Simulation summary

We ran r²SCAN+U on a ZnCrF6(0001) slab [R-3] (terminated by a half-occupied layer of Zn over 3 F) and found that its energy of occupied surface states above the valence band maximum is 0.60 eV and its mean in-plane tensile surface stress is -0.5 N/m.
When electrons in perovskite SrTaO2N is calculated with r²SCAN+SOC (remark: The undoped crystal's own electrons and holes change the coefficient by 10 μV/K or more up to 10¹⁸ per cm³ at 900 K, and the second set's often at heavier doping and lower temperature too. Those values hang on the gap, and on giving electrons and holes the same relaxation time. r2SCAN usually makes a gap too narrow. HSE06 gives these bands a gap of 1.94 eV), the S (600 K, doping 1e+18 cm⁻³) is -640 μV K⁻¹, the S (600 K, doping 1e+19 cm⁻³) is -444 μV K⁻¹, the S (600 K, doping 1e+20 cm⁻³) is -262 μV K⁻¹ and the S (600 K, doping 1e+21 cm⁻³) is -101 μV K⁻¹.
We ran DFT-r2SCAN on CaGe deposited on ZnO(10-10) and found that its γ_int is -1.99 J m-2.
We ran DFT-HSE06 on CrP2O7 [P21] (temperature: 300) and found that its relative weight of the four-phonon channel in the scattering of phonons that carry heat, from HSE06-based Boltzmann transport at 300 K is 20.6 % and its mean free path above which phonons carry half of the heat at 300 K (Boltzmann transport, HSE06) is 16.2 nm.
When KFeP2O7 [P2_1/c] is calculated with r²SCAN+U, the Curie-Weiss temperature θCW is -56 K.
When C22H26Br2N2O2 [P-1] is calculated with r²SCAN+rVV10, the elastic constant C45 is 3.2 GPa, the elastic constant C46 is 0.5 GPa and the elastic constant C56 is 0.5 GPa.
When LiGaO2 (Pna21) is measured, the static permittivity is 8.5 (for longitudinal-wave transducer element). When α-LiGaO2 is calculated with DFT-r2SCAN, the static dielectric constant is 15.3.
We ran r²SCAN+rVV10 on Sc5SbTe5 [C2/m] and found that its CIE 1976 lightness is 66, its colour parameter a* is -3, its CIE 1976 b* coordinate is -3 and its chroma C* is 4.
We ran DFT-r2SCAN on Sc6Ni5Ge [Immm] and found that its closest Sc–Ni contact distance is 2.71 Å and its closest Sc–Ge contact distance is 2.79 Å.
We ran DFT-r2SCAN on an orthorhombic perovskite BiInO3(100) slab [Pna2_1] and found that its surface formation energy is 0.92 J m-2.
We ran DFT-r2SCAN on Cs3Pm(PO4)2 [P-3m1] and found that its heat of formation is -2.76 eV atom⁻¹.
We ran r²SCAN with HSE06 band edges on a molybdenum-for-vanadium substitution in Sr2VN3 [C2/c] (in the growth regime where the defect forms most readily) (remark: further charges may be stable) and found that its formation energy in the +1 charge state with the Fermi level at the valence band maximum is -1.91 eV.